compound & symmetry & case & method & median free path ℓ of the phonons that carry heat [nm] & median v$_{g}$ of heat-carrying phonons [km s⁻¹] & median lifetime of heat-carrying phonons [ps] \\
\hline
Ce$_{3}$AgSiS$_{7}$ & P6$_{3}$ & at 300 K & r2SCAN meta-GGA & 29 & 2.3 & 13 \\
CrSnSbO$_{6}$ & P4$_{2}$nm & at 300 K & r²SCAN+U & 130 & 3.9 & 30 \\
GdTa7O19 & P-6c2 & at 300 K & r2SCAN meta-GGA & 8.6 & 2.7 & 4.2 \\
Sc$_{2}$Se$_{2}$S & C2/m & at 600 K & r2SCAN meta-GGA & 15 & 2.6 & 5.7 \\
C49-titanium disilicide & - & at 300 K & r2SCAN meta-GGA & 36 & 3.9 & 9.4 \\
BaBi$_{2}$Ga$_{2}$O$_{7}$ & C2 & at 600 K & r2SCAN meta-GGA & 7.5 & 1.7 & 4.2 \\
Mn$_{3}$TiO$_{8}$ & P6$_{3}$mc & at 300 K & r²SCAN+U & 120 & 4.0 & 25 \\
NdZnPO & R$\bar{3}$m & at 300 K & r2SCAN meta-GGA & 88 & 2.8 & 28 \\
Rb$_{3}$Rh$_{2}$Br$_{9}$ & P6$_{3}$/mmc & at 300 K & r²SCAN+rVV10 & 6.6 & 1.3 & 4.6 \\
RuIrF$_{6}$ & R$\bar{3}$ & at 600 K & r2SCAN meta-GGA & 23 & 3.2 & 6.5 \\
La$_{4}$Zr$_{3}$O$_{12}$ & P$\bar{1}$ & at 300 K & r2SCAN meta-GGA & 44 & 3.0 & 12 \\
Li$_{2}$PdP$_{2}$O$_{7}$ & Imma & at 600 K & r2SCAN meta-GGA & 14 & 2.4 & 4.5 \\